DFT results

GGA-PBEsol gives iron diantimonide (FeSb2) (Pnnm, orthorhombic) (remark: other calculations of this phase find no net moment) a total magnetic moment of 0.93 μB/formula unit.

GGA-PBE predicts that Na5NiSO2 (P4/mmm) (remark: other calculations of this phase find no net moment) has a magnetic moment of 1.00 μB per formula unit.

r²SCAN+rVV10 gives CoAsTe (P21/c, monoclinic) a magnetic moment per formula unit of 0.00 μB.

GGA-PBEsol gives Mn2Fe3Rh2Ni3 (P4/mmm, tetragonal) (remark: another spin order may be lower) a total magnetic moment of 11.67 μB per formula unit.

r²SCAN gives ZrVCu (Amm2, orthorhombic) a magnetic moment of 0.3 μB/formula unit.

rev-vdW-DF2 gives 1T-hafnium disulfide (P-3m1, trigonal) a magnetic moment per formula unit of 0.00 μB.

PBEsol+SOC gives Mg2Al2MnS6 (C2/m, monoclinic) (remark: another spin order may be lower) a M_tot per f.u. of 5.00 μ_B.

r²SCAN predicts that Ni2SbAsO6 (Cmcm) has a net moment per formula unit of 0.00 μB.

PBEsol+SOC predicts that PuIn3 (Pm-3m) has a total spin moment of 0.00 μB per formula unit.

r²SCAN+U gives CrVO4-type vanadium(III) phosphate (Cmcm, orthorhombic) a total magnetic moment of 0.00 μB per formula unit.

r²SCAN+rVV10 predicts that MgZnAs2 (P212121, orthorhombic) has a total spin moment of 0.00 μB per formula unit.

r²SCAN predicts that LiHfPd2 (I4/mmm, tetragonal) has a total spin moment of 0.00 μB/formula unit.

HISS gives SrCr2C2 (I4/mmm, tetragonal) (remark: another spin order may be lower) a total spin moment per formula unit of 6.0 μB.

r²SCAN+rVV10 predicts that WSb2Se5 (P3) has a M_tot per f.u. of 0.00 μ_B.

r²SCAN gives LiAc4RhO8 (Cmmm, orthorhombic) a magnetic moment per formula unit of 0.00 μB.

r²SCAN+rVV10 gives SrAuP (P63/mmc, hexagonal) a magnetic moment of 0.00 μB/formula unit.

r²SCAN predicts that Tl2CuNiCl6 (Cmmm, orthorhombic) has a magnetic moment of 0.00 μB/formula unit.

GGA-PBEsol predicts that RhNi3Cu4 (I4/mmm, tetragonal) (remark: another spin order may be lower) has a total magnetic moment of 1.45 μB/formula unit.

r²SCAN+U+rVV10 gives NH4CoPO4·H2O (Pnma) a magnetic moment of 0.00 μB/formula unit.

GGA-PBEsol predicts that Ti7Si4N13 (R-3m, rhombohedral) has a magnetic moment of 0.00 μB per formula unit.

r²SCAN gives NiAs-type MnSb (P63/mmc) a net magnetic moment of 3.7 μB per formula unit.

HSE06 gives copper aluminate spinel (remark: in its own antiferromagnetic order) a magnetic moment per formula unit of 0.00 μB.

r²SCAN+U gives Cu2Fe3Ti(PO4)6 (P1, triclinic) a magnetic moment of 4.35 μB per formula unit.

r²SCAN+U predicts that Ag3Ti2F14 (C2/m) (remark: the magnetic order is undecided) has a net moment of 1.00 μB/formula unit.